When Sr₄Ag₃Sn intermetallic (Pmm2, no. 25) (+3% biaxial strain parallel to (001)) is calculated with r2SCAN meta-GGA, the unit-cell parameter a is 4.658 Å, the lattice parameter b is 4.978 Å, the cell parameter along the c axis is 11.65 Å, the mass per unit volume is 4.872 g/cm^3, the average nearest-neighbor distance ⟨d_NN⟩ is 3.134 Å and the smallest first-neighbour distance of tin is 2.958 Å.
We ran r²SCAN+rVV10 on the rubidium gold indium bromide Rb₂AuInBr₆ (P1, no. 1) and found that its rubidium 4p occupation number per atom is 6.0, its band center ε_4p − E_VBM of occupied Rb states is -9.51 eV, its gold 5d occupation number per atom is 9.7, its band center ε_5d − E_VBM of occupied Au states is -1.99 eV, its indium 5s occupation number per atom is 0.9 and its band center ε_5s − E_VBM of occupied In states is -5.70 eV.
When C5H6AgN3O3 (P1) is calculated with r²SCAN+rVV10 shifted to the HSE06 gap, the static refractive index n(0) is 1.81, the high-frequency dielectric constant is 3.26, the n(589 nm) is 1.86, the long-wavelength birefringence is 0.345, the optical birefringence at 589 nm is 0.390 and the Abbe number V_d is 21.
When 1T-hafnium diselenide (P3̄m1, no. 164) is calculated with r²SCAN+D4, the exfoliation energy (E_exf) is 13.8 meV Å⁻² and the exfoliation energy excluding the vdW contribution is 4.39 meV Å⁻².
When CaY₂Pd intermetallic (P4/mmm, no. 123) is calculated with r2SCAN meta-GGA, the EFG tensor eigenvalue V_zz for Pd is 0.43 ×10²¹ V/m², the EFG asymmetry (Pd) is 0.00, the Pd NQCC (absolute value) is 6.89 MHz and the highest nuclear quadrupole resonance frequency of palladium is 2.07 MHz.
We ran r2SCAN meta-GGA on Mn2Fe2Pt4Ni5 (Cm) and found that its magnetic moment per atom is 1.47 μB per atom.
When barium hexahydroxocuprate(II) (Ba₂Cu(OH)₆) (P2₁/c, no. 14) is calculated with r²SCAN+U, the Curie-Weiss temperature θ_CW is -0.57 K.
We ran HSE06+BSE on the lithium barium hafnium oxide Li₂BaHfO₄ (I4̄2m, no. 121) (fixed Li₂BaTiO₄ cell) and found that its n_BSE(589 nm) is 1.999.
When titanium substituting for antimony (Ti_Sb) in Cs₂SbSnH (P1̄, no. 2) (1 out of 6) is calculated with PBE0, the calculated max. energy gap near E_F is 1.490 eV, the calculated energy gap between occupied and unoccupied states is 1.490 eV, the M_tot per cell is 3 μ_B and the maximum local spin moment is 1.874 μ_B.
We ran vdW-DF-C09 on FeC₂N₂S₂ (P1̄, no. 2) (remark: doubtful: it includes the strain energy of another functional's geometry) and found that its formation energy is 0.13 eV atom⁻¹.
We ran r2SCAN meta-GGA on Sc₆C₂PS₃ (C2/m, no. 12) and found that its imaginary dielectric function ε_2 (interband only) at 0.5 eV is 3.7, its imaginary dielectric function ε_2 (interband only) at 0.75 eV is 0.94, its imaginary dielectric function ε_2 (interband only) at 1 eV is 0.34, its imaginary dielectric function ε_2 (interband only) at 1.25 eV is 0.15, its imaginary dielectric function ε_2 (interband only) at 1.5 eV is 0.12 and its imaginary dielectric function ε_2 (interband only) at 2 eV is 7.0.
When a MgCu2-type BaPd₂(100) slab is calculated with r²SCAN+rVV10, the electron work function is 2.85 eV.